Computed values

monoclinic V₅S₈ in C2/m, No. 12
functional: DFT (r2SCAN)
% change in a per 1% change in cell volume: 0.42
axial strain εb (%) at a volume strain of 1%: 0.30
percent change in lattice parameter c per 1% change in volume: 0.35

hexagonal ReOs₃ in P6₃/mmc, No. 194
functional: DFT (r2SCAN)
resistivity–mean free path product along the worst axis: 14.9 ×10⁻¹⁶ Ω m²

triclinic Li₂PbPaCl₈ in P1̄, No. 2
functional: r2SCAN+rVV10
ΔE_hull: 60 meV/atom
cohesive energy of the solid: 3.95 eV per atom
calculated density: 3.71 g cm⁻³
formation energy with SOC: -1.943 eV per atom

monoclinic Ce₂CuAgO₂S₂ in P2₁/m, No. 11, 2 + 2 superlattice
functional: DFT (PBEsol)
formation energy per atom: -1.95 eV per atom